Calculated properties

DFT-HSE06 run on Hf2Co12P7 (space group P-6), neutral P vacancy (site 1 of 3), 42-atom cell, from the pure elements (remark: doubtful: it includes the strain energy of another functional's geometry) finished: formation energy E_f = 0.78 eV
DFT-r2SCAN run on zinc chromite (space group Fd3̄m) finished: theoretical E_gap = 2.64 eV